DFT results

cubic Sc₄PtGa₁₂ (Im-3m) by r²SCAN => elastic constant (C11) 176 GPa, elastic constant (C12) 58.0 GPa, elastic constant (C44) 53.7 GPa
monoclinic LaNiGa (C2/m) by r²SCAN => elastic constant (C11) 91.8 GPa, elastic constant (C12) 55.5 GPa, elastic constant (C13) 30.3 GPa, elastic constant (C22) 150 GPa, elastic constant (C23) 46.6 GPa, elastic constant (C33) 109 GPa
tetragonal Sc₅PSe₄ (I4/m) by r²SCAN => elastic constant (C11) 158 GPa, elastic constant (C12) 46.8 GPa, elastic constant (C13) 34.0 GPa, elastic constant (C33) 213 GPa, elastic constant (C44) 40.1 GPa, elastic constant (C66) 44.3 GPa
Ba4YFe3O12 (P-1) by r2SCAN+U => elastic constant (C24) 5.7 GPa, elastic constant (C25) 2.6 GPa, elastic constant (C26) 0.9 GPa, elastic constant (C34) -6.0 GPa, elastic constant (C35) -1.5 GPa, elastic constant (C36) 0.2 GPa
SrCr2(P2O7)2 (P-1) by r2SCAN+U => elastic constant (C45) -17.8 GPa, elastic constant (C46) -7.1 GPa, elastic constant (C56) 10.5 GPa
Hf3GaC2 (P63/mmc) by r²SCAN => elastic constant (C11) 371 GPa, elastic constant (C12) 83.0 GPa, elastic constant (C13) 81.8 GPa, elastic constant (C33) 298 GPa, elastic constant (C44) 122 GPa
triclinic Ag₅O₂(PO₄)₂ (P-1) by r²SCAN => elastic constant (C44) 30.3 GPa, elastic constant (C55) 37.3 GPa, elastic constant (C66) 38.7 GPa, elastic constant (C14) -6.1 GPa, elastic constant (C15) -15.2 GPa, elastic constant (C16) 29.4 GPa
tetragonal BaMgAu₂In (I-4m2) by r²SCAN => elastic constant (C11) 69.6 GPa, elastic constant (C12) 49.0 GPa, elastic constant (C13) 48.1 GPa, elastic constant (C33) 78.3 GPa, elastic constant (C44) 24.9 GPa, elastic constant (C66) 12.6 GPa
tetragonal SrRh₂GeSi (I4mm) by r²SCAN => elastic constant (C11) 212 GPa, elastic constant (C12) 86.3 GPa, elastic constant (C13) 53.5 GPa, elastic constant (C33) 92.0 GPa, elastic constant (C44) 70.8 GPa, elastic constant (C66) 101 GPa
monoclinic Ba₃GaAs (C2/m) by r2SCAN+rVV10 (remark: elastically unstable) => elastic constant (C11) 36.9 GPa, elastic constant (C12) 8.1 GPa, elastic constant (C13) 18.8 GPa, elastic constant (C22) 45.3 GPa, elastic constant (C23) 15.1 GPa, elastic constant (C33) 39.6 GPa
trigonal CaMg₅Bi₄ (P-3m1) by r2SCAN+rVV10 => elastic constant (C11) 73.3 GPa, elastic constant (C12) 33.2 GPa, elastic constant (C13) 20.9 GPa, elastic constant (C33) 74.4 GPa, elastic constant (C44) 19.2 GPa, elastic constant (C14) -3.0 GPa
monoclinic La₃Pd₇Sb₄ (C2/m) by r²SCAN => elastic constant (C11) 135 GPa, elastic constant (C12) 84.1 GPa, elastic constant (C13) 82.6 GPa, elastic constant (C22) 160 GPa, elastic constant (C23) 82.2 GPa, elastic constant (C33) 154 GPa
monoclinic Zn₂(O₂)F₄ (C2/m) by r2SCAN+rVV10 => elastic constant (C44) 6.5 GPa, elastic constant (C55) 6.4 GPa, elastic constant (C66) 32.9 GPa, elastic constant (C15) 1.9 GPa, elastic constant (C25) -2.6 GPa, elastic constant (C35) -1.3 GPa
CaIrZn3 (P4/nmm) by r²SCAN => elastic constant (C11) 76.5 GPa, elastic constant (C12) 58.9 GPa, elastic constant (C13) 68.5 GPa, elastic constant (C33) 169 GPa, elastic constant (C44) 14.9 GPa, elastic constant (C66) 55.7 GPa
triclinic CuPtF₆ (P-1) by r²SCAN => elastic constant (C45) -18.9 GPa, elastic constant (C46) -14.6 GPa, elastic constant (C56) 18.5 GPa
triclinic Ra₂B₂O₅ (P-1) by r²SCAN => elastic constant (C44) 22.6 GPa, elastic constant (C55) 27.3 GPa, elastic constant (C66) 26.2 GPa, elastic constant (C14) -1.1 GPa, elastic constant (C15) 2.4 GPa, elastic constant (C16) 9.4 GPa